Calculated properties

| Crystal | Symmetry | Method | Result |
|---|---|---|---|
| cerium lanthanum tantalum sulfide CeLaTa2S2 | P4mm, #99 | MS2 | conventional cell volume 141.3 Å³; number of atoms in the cell 6 |
| intermetallic Pt3Ni2CuAl6 | Cmmm, #65 | r2SCAN | conventional cell volume 320.9 Å³; number of formula units Z 2 |
| strontium tin fluoride SrSnF6 | Fm-3m, #225 | SevenNet-l3i5 (machine-learned potential) | conventional cell volume (32 atoms) 690.7 Å³; volume per atom 21.58 Å³ |
| AgHgVO4 | P21/c | r2SCAN | conventional cell volume 406.8 Å³; number of formula units Z 4 |
| strontium gold zinc silicide Sr2Au2ZnSi5 | Amm2, #38 | HSE06 | conventional cell volume 396.6 Å³; number of formula units Z 2; volume per atom 19.83 Å³ |
| Sc2NO | C2/c, #15 | SevenNet-l3i5 (machine-learned potential) | conventional cell volume 361.8 Å³; number of formula units Z 8 |
| intermetallic U2W | I4/mmm, #139 | PET-MAD-S 1.6 (machine-learned potential) | conventional cell volume 111.1 Å³; number of atoms in the cell 6 |
| PrNiTeO6 | C2 | r2SCAN | conventional cell volume (Z = 4) 467.6 Å³ |